First-principles data

compound & space group & theory & result \\
\hline
orthorhombic YAsS & Pnma & DFT-r2SCAN & conventional cell volume 253.6 Å³; number of formula units Z 4; volume per atom 21.13 Å³ \\
monoclinic CuWSe4 & P2/c & HISS & conventional cell volume (Z = 2) 236.4 Å³ \\
CaSn4Te5 & I4/mmm & DFT-HSE06 & conventional cell volume (20 atoms) 647.0 Å³ \\
orthorhombic Nb2Mo2O11 & Imm2 & r2SCAN+rVV10 & conventional cell volume (30 atoms) 391.5 Å³; volume per atom 13.05 Å³ \\
tetragonal SiZr2NbO8 & P-4m2 & MACE-MPA-0 (machine-learned potential) & conventional cell volume (12 atoms) 131.4 Å³ \\
orthorhombic MnRh2O4 & Pnma & r2SCAN+U & conventional cell volume (Z = 4) 290.4 Å³ \\
rhombohedral Pm6UO12 & R-3 & DFT-r2SCAN & conventional cell volume (hexagonal axes, Z = 3) 880.1 Å³ \\
trigonal As4NI & P3m1 & DFT (LDA) & conventional cell volume (12 atoms) 238.0 Å³ \\
Sc2In & P63/mmc & DFT-PBEsol & conventional cell volume 133.5 Å³; number of atoms in the cell 6 \\
monoclinic Ba4PoI4 & C2/m & DFT-PBEsol & conventional cell volume 805.0 Å³; number of formula units Z 2; volume per atom 44.72 Å³ \\
trigonal TiSnS4 & P-3m1 & MACE-MPA-0+D3(BJ) (machine-learned potential) & conventional cell volume 121.9 Å³; number of atoms in the cell 6 \\
tetragonal In2SnTe & P4/nmm & r2SCAN+rVV10 & conventional cell volume 237.0 Å³; number of formula units Z 2; volume per atom 29.62 Å³ \\